We ran r²SCAN on monoclinic CaEu2IrO6 [P21/c] and found that its mean Bader charge on calcium atoms is 1.54 e, its mean Bader charge on europium atoms is 1.92 e, its mean Bader charge on iridium atoms is 1.94 e and its mean Bader charge on oxygen atoms is -1.22 e.

When Y4Ir2Ag [R-3m] is calculated with r²SCAN, the mean Bader charge on yttrium atoms is 1.58 e, the mean Bader charge on iridium atoms is -2.63 e and the mean Bader charge on silver atoms is -1.05 e.

When TlFeS2 [C2/m] is calculated with r²SCAN, the mean Bader charge on thallium atoms is 0.67 e, the mean Bader charge on iron atoms is 1.08 e and the mean Bader charge on sulfur atoms is -0.88 e.

We ran r²SCAN on orthorhombic Ca3Pd2Ge3 [Cmcm] and found that its mean Bader charge on calcium atoms is 1.37 e, its mean Bader charge on palladium atoms is -0.94 e and its mean Bader charge on germanium atoms is -0.75 e.

We ran r²SCAN on YZn2 [Imma] and found that its mean Bader charge on yttrium atoms is 1.63 e and its mean Bader charge on zinc atoms is -0.81 e.

We ran r²SCAN on KGaTi2O6 [C2/c] and found that its mean Bader charge on potassium atoms is 0.87 e, its mean Bader charge on gallium atoms is 1.97 e, its mean Bader charge on titanium atoms is 2.29 e and its mean Bader charge on oxygen atoms is -1.24 e.

When La6PdAg [I4/mmm] is calculated with r²SCAN, the mean Bader charge on lanthanum atoms is 0.50 e, the mean Bader charge on palladium atoms is -1.65 e and the mean Bader charge on silver atoms is -1.34 e.

We ran r2SCAN+rVV10 on rhombohedral Pd3Te8 [R-3] and found that its mean Bader charge on palladium atoms is -0.16 e and its mean Bader charge on tellurium atoms is 0.06 e.

We ran r2SCAN+U on NaNiP3O9 [R3] and found that its mean Bader charge on sodium atoms is 0.93 e, its mean Bader charge on nickel atoms is 1.44 e, its mean Bader charge on phosphorus atoms is 3.87 e and its mean Bader charge on oxygen atoms is -1.55 e.

When orthorhombic SrCaCuSe3 [Cmcm] is calculated with r2SCAN+rVV10, the mean Bader charge on strontium atoms is 1.52 e, the mean Bader charge on calcium atoms is 1.47 e, the mean Bader charge on copper atoms is 0.37 e and the mean Bader charge on selenium atoms is -1.12 e.

When monoclinic Na2AcNpO6 [P21/c] is calculated with r²SCAN, the mean Bader charge on sodium atoms is 0.88 e, the mean Bader charge on actinium atoms is 2.32 e, the mean Bader charge on neptunium atoms is 2.92 e and the mean Bader charge on oxygen atoms is -1.17 e.

We ran r²SCAN on monoclinic U2Mn2C3 [C2/m] and found that its mean Bader charge on uranium atoms is 1.37 e, its mean Bader charge on manganese atoms is 0.87 e and its mean Bader charge on carbon atoms is -1.50 e.

When MgIrAs [P-62m] is calculated with r²SCAN, the mean Bader charge on magnesium atoms is 1.68 e, the mean Bader charge on iridium atoms is -0.89 e and the mean Bader charge on arsenic atoms is -0.79 e.

When orthorhombic SrIrIn3Ga [Pmma] is calculated with r²SCAN, the mean Bader charge on strontium atoms is 1.34 e, the mean Bader charge on iridium atoms is -1.43 e, the mean Bader charge on indium atoms is 0.08 e and the mean Bader charge on gallium atoms is -0.15 e.

When Li4ZrNbTe2O12 [P1] is calculated with r²SCAN, the mean Bader charge on lithium atoms is 0.90 e, the mean Bader charge on zirconium atoms is 2.70 e, the mean Bader charge on niobium atoms is 2.82 e, the mean Bader charge on tellurium atoms is 3.24 e and the mean Bader charge on oxygen atoms is -1.30 e.

We ran r²SCAN on orthorhombic Ti2Nb4Ge5 [Ibam] and found that its mean Bader charge on titanium atoms is 1.11 e, its mean Bader charge on niobium atoms is 0.85 e and its mean Bader charge on germanium atoms is -1.12 e.